First-principles data

Formula, Method, 5 nm particle formation energy from slabs optimized with a machine learning potential rather than DFT [eV atom⁻¹]
tetragonal Nb3Si, "r2SCAN, with faces that a learned potential relaxed and DFT didn't", -0.120